Computed values

CsLi2Cl2I in #11 by r²SCAN (remark: doubtful) → direction-averaged hole mass m_h (harmonic mean) 2.451 mₑ
ordered CaC2N2Se0.5S1.5 in #1 by r²SCAN (remark: doubtful) → direction-averaged hole mass m_h (harmonic mean) 1.421 mₑ
In2Si2S3O3 in #1 by HLE16 → direction-averaged hole mass m_h (harmonic mean) 1.369 mₑ